| Crystal | Symmetry | Method | Spin splitting at the conduction edge in HSE06 [meV] | Band gap with spin-orbit coupling in HSE06 [eV] | Spin splitting at the valence edge in HSE06 [meV] | Excess of the least direct gap over the band gap with spin-orbit coupling in HSE06 [eV] | Valley splitting of the valence edge in HSE06 [meV] |
|---|---|---|---|---|---|---|---|
| hexagonal PbNaP | P6_3mc | HSE06 with spin-orbit coupling | 237 | 0.54 | 58 | 0.22 | 0.000 |